1. Fr2Rb2Cu3AgTe4 in Cm: DFT-r2SCAN cell volume (24 atoms) 814.9 Å³
2. M'-O4TaY: DFT (LDA) volume of the conventional unit cell (12 atoms) 140.8 Å³
3. Ta2NbRu in Fm-3m: DFT-r2SCAN unit cell volume 265.0 Å³, number of formula units Z 4
4. triclinic Cd3MgS2Se2Te4Zn4 in P1: DFT-r2SCAN unit cell volume 437.6 Å³, number of formula units Z 1